Simulation summary

Calculations on Sc$_{2}$CoAl$_{8}$ (P4/mmm, tetragonal) with PBEsol yield a conventional cell volume (Z = 1) of 178.4 Å³.
With r2SCAN, we obtain for Cd2SnO4 (Pbam) a unit cell volume (14 atoms) of 177.6 Å³.
Calculations on MgSc2SiO6 (R-3) with PBEsol yield a conventional cell volume (hexagonal axes) of 295.6 Å³ and a number of formula units Z of 3.
With PBEsol, we obtain for Co$_{3}$PbC (Pm-3m, cubic) a conventional cell volume (Z = 1) of 57.05 Å³.
With vdW-DF-cx, we obtain for LaTi$_{2}$PdRh (I4mm, tetragonal) a unit-cell volume (10 atoms) of 198.9 Å³.
With PBE+U, we obtain for SrFeVF$_{7}$ (C2, monoclinic) a conventional cell volume of 557.2 Å³ and a number of atoms in the cell of 40.
Calculations on hexagonal YPdAl (P-62m) with r2SCAN yield a cell volume (Z = 3) of 178.8 Å³ and a volume per atom of 19.87 Å³.
With r2SCAN, we obtain for BaSi$_{2}$B$_{2}$O$_{8}$ (P-3, trigonal) a cell volume (Z = 1) of 158.0 Å³ and a volume per atom of 12.15 Å³.
With r²SCAN+rVV10, we obtain for YZrTe$_{3}$ (P2$_{1}$/m, monoclinic) a unit-cell volume of 296.3 Å³, a number of formula units Z of 2 and a volume per atom of 29.63 Å³.
Calculations on Ti$_{3}$MoCo$_{2}$ (P4/mmm, tetragonal) with PBEsol yield a unit cell volume of 81.26 Å³ and a number of formula units Z of 1.
Calculations on InAl2As2P (P3m1) with PBEsol yield a volume of the unit cell (Z = 1) of 142.0 Å³.
With r2SCAN, we obtain for Ca$_{2}$Cu$_{2}$Ge$_{2}$C (C2/m, monoclinic) a unit cell volume (14 atoms) of 244.4 Å³.
With PET-OMat-S (machine-learned potential), we obtain for Ga$_{3}$As$_{2}$Sb (P3m1, trigonal) a unit cell volume (Z = 2) of 310.3 Å³.
With PBEsol, we obtain for V6Cr5Tl (Immm) a unit cell volume of 307.4 Å³, a number of formula units Z of 2 and a volume per atom of 12.81 Å³.
With r2SCAN, we obtain for RbNa$_{2}$ScF$_{6}$ (P31c, trigonal) a unit-cell volume (20 atoms) of 301.6 Å³.
Calculations on RhPt$_{5}$ (P4/mmm, tetragonal) with HSE06 yield a unit cell volume of 89.21 Å³, a number of atoms in the cell of 6 and a volume per atom of 14.87 Å³.
With r2SCAN, we obtain for Sc$_{5}$Tl$_{3}$ (I4/mcm, tetragonal) a volume of the conventional unit cell (Z = 4) of 753.3 Å³.
With LDA, we obtain for ZnPtSn (F-43m, cubic) a cell volume of 226.8 Å³ and a number of formula units Z of 4.
Calculations on ordered Ga$_{0.5}$Al$_{0.5}$ (Pm-3m, cubic) with PBE yield a cell volume V (2 atoms) of 35.71 Å³.
Calculations on Fe$_{8}$In (I4/mmm, tetragonal) with r2SCAN yield a cell volume (18 atoms) of 230.3 Å³.
Calculations on Ag$_{2}$SnTe$_{3}$ (Cmc2$_{1}$, orthorhombic) with PET-OMat-S (machine-learned potential) yield a unit cell volume (24 atoms) of 828.5 Å³.
Calculations on K$_{2}$CuBiI$_{6}$ (Fm-3m, cubic) with PBE yield a unit-cell volume (40 atoms) of 1675 Å³.
Calculations on BaCuN (C2/c) with r2SCAN yield a volume of the conventional unit cell (36 atoms) of 745.2 Å³.
With optB86b-vdW, we obtain for PtCoSi (P4/nmm) a unit cell volume of 76.31 Å³, a number of atoms in the cell of 6 and a volume per atom of 12.72 Å³.
With HISS, we obtain for TiNb$_{2}$Cd (P4$_{2}$/mmc, tetragonal) a cell volume of 143.5 Å³ and a number of formula units Z of 2.
Calculations on Cu$_{2}$PS$_{4}$ (I-42m, tetragonal) with r2SCAN yield a cell volume V of 272.7 Å³, a number of formula units Z of 2 and a volume per atom of 19.48 Å³.
With r²SCAN+rVV10, we obtain for BaZn$_{2}$ (Fd-3m, cubic) a unit-cell volume of 588.0 Å³, a number of atoms in the cell of 24 and a volume per atom of 24.50 Å³.
Calculations on Ba$_{2}$TiSnO$_{6}$ (P4/mmm, tetragonal) with SevenNet-l3i5 (machine-learned potential) yield a unit cell volume of 139.0 Å³ and a number of atoms in the cell of 10.
Calculations on ordered Cd$_{0.6}$Zn$_{0.4}$Se$_{0.6}$Te$_{0.4}$ (Cm, monoclinic) with Stillinger-Weber (force field) yield a unit cell volume of 558.3 Å³ and a number of atoms in the cell of 20.
With r²SCAN+rVV10, we obtain for AlSiP (P3m1) a unit cell volume (Z = 2) of 122.6 Å³.
With r2SCAN, we obtain for cerium disulfide (Fm-3m, cubic) a cell volume of 281.5 Å³ and a number of formula units Z of 4.
With SOGGA, we obtain for Sr3Au2Sn3Pb (Cm) a cell volume V (Z = 2) of 503.2 Å³ and a volume per atom of 27.95 Å³.